Simulation summary

Bi3SbTe2 [C2/c, no. 15] was studied in r²SCAN+rVV10 (remark: elastically unstable), where its density equals 8.52 g/cm³.
Within r²SCAN+rVV10, Bi2ZnZrO6 [P21/c] is found to have a density of 8.11 g/cm³, an energy above competing phases of 65 meV/atom and a cohesive energy of 5.07 eV/atom.